Computed values

Within r2SCAN+U, monoclinic VFe$_{2}$O$_{5}$ (C2/c) is found to have a largest altermagnetic splitting of 0.45 eV, a mean altermagnetic splitting of 0.166 eV and a lead of the best altermagnetic order over the best other of 19.5 meV per magnetic atom.